First-principles data

At the PBE level, NbSi<sub>6</sub>Ti<sub>2</sub> (#21) shows a unit cell volume of 258.5 Å³ and a number of formula units Z of 2.
According to r²SCAN, HInLi<sub>2</sub>O<sub>8</sub>P<sub>2</sub> (#4) has a unit cell volume of 300.4 Å³ and a number of formula units Z of 2.
At the r2SCAN+rVV10 level, Cs<sub>3</sub>SbTe<sub>4</sub> (#217) shows a unit cell volume (16 atoms) of 744.0 Å³.
According to r²SCAN, Mo<sub>5</sub>Nb (#65) has a unit cell volume (12 atoms) of 191.9 Å³ and a volume per atom of 15.99 Å³.
According to PBEsol, HfO<sub>8</sub>Sn<sub>3</sub> (#71) has a unit cell volume of 294.9 Å³ and a number of formula units Z of 2.
According to r²SCAN, InCdBiCl6 (P312) has a unit cell volume of 287.8 Å³, a number of atoms in the cell of 9 and a volume per atom of 31.98 Å³.
According to PBEsol+SOC, alpha-Sn has a unit cell volume (8 atoms) of 279.5 Å³.
At the PET-OMAD-S+D3(BJ) (machine-learned potential) level, BiSe<sub>2</sub> (#12) shows a unit cell volume of 598.5 Å³ and a number of formula units Z of 8.
According to r²SCAN, Al<sub>9</sub>BO<sub>18</sub>SrZr (#173) has a unit cell volume (60 atoms) of 562.8 Å³ and a volume per atom of 9.380 Å³.
At the PET-OMAD-S (machine-learned potential) level, AlCdS<sub>4</sub>Sb (#82) shows a unit cell volume (Z = 2) of 344.5 Å³.
At the r²SCAN level, Ni4Al6O15(BO3) (Pm) shows a unit cell volume of 540.0 Å³ and a number of atoms in the cell of 58.
At the PBE level, La6PbSn (P4/mmm) shows a unit cell volume (8 atoms) of 260.6 Å³.